Within MACE-MPA-0 (machine-learned potential), CsHgBrI2 (P21/m) is found to have a unit cell volume (Z = 2) of 513.0 Å³ and a volume per atom of 51.30 Å³.

MnNi4In (F-43m) was studied in DFT (r2SCAN), where its unit cell volume (24 atoms) equals 305.3 Å³.

Within DFT (PBEsol), Y6Ge3SeS2 (C2/m) is found to have a unit cell volume of 552.7 Å³ and a number of atoms in the cell of 24.

CmIrAl (Pnma) was studied in DFT (r2SCAN), where its unit cell volume equals 235.2 Å³ and its number of atoms in the cell equals 12.

Mg2Pt3Al (Cmmm) was studied in DFT (PBEsol), where its unit cell volume (Z = 4) equals 358.9 Å³.

TaNi3 (P63/mmc) was studied in MACE-MPA-0 (machine-learned potential), where its unit cell volume (Z = 2) equals 98.52 Å³.

Within r²SCAN+rVV10, CeRu2Ge2 (I4/mmm) is found to have a unit cell volume of 180.3 Å³, a number of atoms in the cell of 10 and a volume per atom of 18.03 Å³.

Ti2V2SiGe (I4mm) was studied in PET-OMat-S (machine-learned potential), where its unit cell volume equals 178.4 Å³, its number of formula units Z equals 2 and its volume per atom equals 14.87 Å³.

Ir3Ge (I4/mcm) was studied in DFT (r2SCAN), where its unit cell volume (Z = 4) equals 228.4 Å³ and its volume per atom equals 14.27 Å³.

Ti4CN3 (R-3m) was studied in DFT (PBEsol), where its unit cell volume (hexagonal axes) equals 226.6 Å³, its number of formula units Z equals 3 and its volume per atom equals 9.440 Å³.

VSi28C3 (I-43m) was studied in B3LYP, where its unit cell volume (Z = 2) equals 1189 Å³ and its volume per atom equals 18.58 Å³.

Within PET-OMAD-S (machine-learned potential), In10N2AsP5Sb2 (Pm) is found to have a unit cell volume (20 atoms) of 502.4 Å³.

Within DFT (r2SCAN), Y2MgIr4Ga3 (P-4m2) is found to have a unit cell volume of 181.7 Å³, a number of atoms in the cell of 10 and a volume per atom of 18.17 Å³.

Within MACE-MPA-0 (machine-learned potential), ordered CaAgBiSe1.5S1.5 (Pm) is found to have a unit cell volume of 317.5 Å³ and a number of atoms in the cell of 12.

Within DFT (PBE), Pb3GeSn2 (Imm2) is found to have a unit cell volume (12 atoms) of 455.3 Å³.

Within DFT (PBEsol), orthorhombic PdSi is found to have a unit cell volume of 116.3 Å³ and a number of atoms in the cell of 8.

Sc2Ga2YN5 (I-4m2) was studied in DFT (PBEsol), where its unit cell volume equals 273.0 Å³ and its number of formula units Z equals 2.

YScAlN3 (P3m1) was studied in DFT (PBEsol), where its unit cell volume (6 atoms) equals 67.48 Å³.

Cu4ZrO4 (R-3m) was studied in DFT (r2SCAN), where its unit cell volume (hexagonal axes) equals 316.2 Å³ and its number of atoms in the cell equals 27.

Within hybrid DFT (HSE06), AgCuGa2Se2Te2 (C2) is found to have a unit cell volume of 421.5 Å³, a number of atoms in the cell of 16 and a volume per atom of 26.34 Å³.

orthorhombic AgCNS (Pnnm) was studied in DFT (PBEsol), where its unit cell volume (16 atoms) equals 316.3 Å³ and its volume per atom equals 19.77 Å³.

NbNi2 (Immm) was studied in DFT (PBEsol), where its unit cell volume equals 75.59 Å³ and its number of atoms in the cell equals 6.

Within DFT (r2SCAN), Nd2RhAg (P21/m) is found to have a unit cell volume (8 atoms) of 198.2 Å³ and a volume per atom of 24.77 Å³.

Within SCAN, InN is found to have a unit cell volume (Z = 2) of 62.26 Å³.